[GGA-PBE] NiZnSe2 in R-3m: cell volume V (hexagonal axes) = 208.7 Å³, number of atoms in the cell = 12
[r²SCAN] Cu17AlP9 in Pmm2: unit cell volume = 736.6 Å³, number of formula units Z = 2
[r²SCAN+U] NiMnO₅As in C2/c: unit cell volume (Z = 4) = 370.2 Å³, volume per atom = 11.57 Å³
[r²SCAN] Tl₃LiTe₂S₆ in C2/m: unit-cell volume = 590.2 Å³, number of formula units Z = 2
[r²SCAN] olivine-type Mg₂GeSe₄: unit-cell volume = 670.3 Å³, number of atoms in the cell = 28
[PET-OMat-S (machine-learned potential)] InV₂O₆ in C2/m: unit-cell volume = 215.4 Å³, number of atoms in the cell = 18
[HSE] Sr2GaSbO6 in I4/m: unit cell volume = 243.0 Å³, number of atoms in the cell = 20
[r²SCAN] RhMnH₂ in P4/mmm: unit cell volume = 32.04 Å³, number of formula units Z = 1
[GGA-PBEsol] SrCu2O3 in Cmmm: unit cell volume = 156.1 Å³, number of formula units Z = 2
[PET-OMat-S (machine-learned potential)] Cd₅CaP₄ in P3̄m1: volume of the unit cell = 223.9 Å³, number of formula units Z = 1, volume per atom = 22.39 Å³
[r²SCAN+U+rVV10] InFeZnO₄ in P3m1: cell volume V (Z = 1) = 82.25 Å³
[GGA-PBEsol] Cu3MnSe2S2 in Cmm2: unit cell volume (Z = 2) = 316.3 Å³
[PET-OMat-S (machine-learned potential)] Cd4Zn2SSe5 in P3m1: unit cell volume = 325.8 Å³, number of formula units Z = 1, volume per atom = 27.15 Å³
[r²SCAN] SnPtTi₆ in Pm3̄: cell volume V (8 atoms) = 134.2 Å³
[PET-OMAD-S (machine-learned potential)] PdAu in Pmmn: conventional cell volume = 62.76 Å³, number of formula units Z = 2
[r²SCAN+D4] C₂HPN₂ in Cm: cell volume V = 207.8 Å³, number of formula units Z = 2, volume per atom = 17.32 Å³
[GGA-PBEsol] In₃Y₂N₅ in R3̄m: cell volume (hexagonal axes) = 396.8 Å³, number of formula units Z = 3
[GGA-PBE] BaCa2Br6 in P-31m: unit cell volume (Z = 1) = 379.3 Å³
[r²SCAN] Sn₂S₃Se in Imm2: cell volume V = 589.2 Å³, number of formula units Z = 4
[HSE] TaSrNaO₄ in P4/nmm: cell volume (Z = 2) = 196.3 Å³
[r²SCAN+D4] LuCd₄O₁₀B₃ in Cm: cell volume V (Z = 2) = 419.0 Å³
[r²SCAN+D3(BJ)] C₁₈H₁₀Te₄ in P1̄: volume of the unit cell = 415.4 Å³, number of atoms in the cell = 32
[SevenNet-0 (machine-learned potential)] TaBiBa₂O₆ in P4/mmm: unit-cell volume (10 atoms) = 163.0 Å³, volume per atom = 16.30 Å³
[r²SCAN] GaAl₃Ag₄Se₈ in P1: unit-cell volume = 396.2 Å³, number of formula units Z = 1, volume per atom = 24.76 Å³